DFT results

In3Y5 in #65 was studied in r2SCAN, where its E_above_hull equals 94 meV per atom, its atomization energy per atom equals 3.94 eV atom⁻¹, its N(E_F) equals 0.67 per eV per atom, its γ_band equals 12.64 mJ/(mol K²) and its theoretical density equals 5.78 g/cm^3.